First-principles data

Crystal, Symmetry, Functional, Softest optical mode frequency at q = 0 (negative if unstable) [cm-1], Electron-phonon coupling strength λ, Average distance an electron travels between collisions at room temperature [nm]
Mo4Pt3Ag, No. 35, PBEsol, 90.69, 0.402, 5.018